L12 Fe$_{3}$Ge by GGA-PBEsol => unit cell volume (4 atoms) 46.55 Å³